First-principles data

Compound	Symmetry	Theory	Result
AgGaAl2P2S2	Pmc21	DFT (r2SCAN)	unit cell volume 334.1 Å³; number of formula units Z 2
BiSbO4	Cm, no. 8	r²SCAN-L	unit cell volume (12 atoms) 181.5 Å³; volume per atom 15.13 Å³
rock-salt CaS	-	DFT-PBE	unit cell volume 186.7 Å³; number of atoms in the cell 8; volume per atom 23.34 Å³
K5AgO2Se	P4/mmm, no. 123	r²SCAN+rVV10	unit cell volume (Z = 1) 250.0 Å³; volume per atom 27.78 Å³
In4GaAlP6	Cm	DFT-PBEsol	unit cell volume 565.8 Å³; number of formula units Z 2; volume per atom 23.57 Å³
Ta5Au7	C2/m, no. 12	DFT (r2SCAN)	unit cell volume 415.2 Å³; number of atoms in the cell 24
CsAuZnSe2	Cmme, no. 67	hybrid DFT (HSE06)	unit cell volume 601.8 Å³; number of formula units Z 4
Hf2Ni2Ag	P4/mbm	DFT (r2SCAN)	unit cell volume (10 atoms) 160.5 Å³
InGaP2	R-3m	DFT (r2SCAN)	unit cell volume (hexagonal axes) 224.5 Å³; number of formula units Z 3
AgCu3S2	R-3m, no. 166	PET-OMAD-S (machine-learned potential)	unit cell volume (hexagonal axes) 275.6 Å³; number of atoms in the cell 18; volume per atom 15.31 Å³
Cd2AsCl	R3m, no. 160	DFT-PBEsol	unit cell volume (hexagonal axes) 345.5 Å³; number of atoms in the cell 12; volume per atom 28.79 Å³
GeSiCSn	P3m1, no. 156	DFT-PBEsol	unit cell volume 73.38 Å³; number of formula units Z 1
LaCoPdP2	P4/nmm, no. 129	DFT (r2SCAN)	unit cell volume 162.6 Å³; number of atoms in the cell 10
KEuPSe4	P21/m, no. 11	BEEF-vdW	unit cell volume 439.6 Å³; number of atoms in the cell 14
hulsite (Fe3O2(BO3))	-	r²SCAN+U	unit cell volume 180.4 Å³; number of atoms in the cell 18
ZrVSb	I4/mmm	r²SCAN+D3(BJ)-ATM	unit cell volume 231.3 Å³; number of atoms in the cell 12
ErNi2ScO5	P-1, no. 2	hybrid DFT (HSE06)	unit cell volume 381.2 Å³; number of atoms in the cell 36; volume per atom 10.59 Å³
Ru4Rh5	R-3m, no. 166	DFT (r2SCAN)	unit cell volume (hexagonal axes) 368.0 Å³; number of atoms in the cell 27; volume per atom 13.63 Å³
TiAl	P63/mmc, no. 194	PET-OMAD-S (machine-learned potential)	unit cell volume (4 atoms) 64.19 Å³; volume per atom 16.05 Å³
chalcopyrite CuAlS2	-	PET-MAD-S 1.6 (machine-learned potential)	unit cell volume 293.8 Å³; number of atoms in the cell 16
HgSnBi	I4mm	DFT-PBEsol	unit cell volume 160.3 Å³; number of atoms in the cell 6; volume per atom 26.72 Å³
Mg6SSe2Te3	Pm, no. 6	PET-OMAD-S (machine-learned potential)	unit cell volume 345.1 Å³; number of atoms in the cell 12; volume per atom 28.76 Å³
CoSbF6	P21, no. 4	r²SCAN+U+rVV10	unit cell volume (32 atoms) 435.2 Å³; volume per atom 13.60 Å³
BaRhIn2	Cmcm	DFT (r2SCAN)	unit cell volume 418.6 Å³; number of formula units Z 4; volume per atom 26.16 Å³